Computed values

FeMn (Pm-3m, #221); LDA; cell volume (Z = 1) 20.68 Å³
Al$_5$GaInSb$_7$ (R3m, #160); r2SCAN; cell volume (hexagonal axes, 42 atoms) 1266 Å³
Ag$_3$Au$_2$Cu$_3$S$_4$ (R-3m, #166); r2SCANh; unit cell volume (hexagonal axes, 72 atoms) 1437 Å³; volume per atom 19.96 Å³
Ag$_5$CsNi$_3$ (P6/mmm, #191); r2SCAN; unit-cell volume (Z = 1) 202.0 Å³
BiIrSbZr$_6$ (P-6, #174); PET-OMat-S (machine-learned potential); unit cell volume 201.8 Å³; number of atoms in the cell 9
potassium niobate (P4mm, #99); r2SCAN; cell volume V 64.89 Å³; number of atoms in the cell 5; volume per atom 12.98 Å³
AlPd$_2$Y (P6$_3$/mmc, #194); optB86b-vdW; volume of the conventional unit cell (Z = 2) 148.5 Å³; volume per atom 18.56 Å³
HgP (R-3m, #166); r2SCANh; unit cell volume (hexagonal axes) 293.5 Å³; number of formula units Z 6